According to r2SCAN with the gap of HSE06, with independent particles, cubic AlSb has a highest principal refractive index n<sub>max</sub> (1550 nm) of 3.21.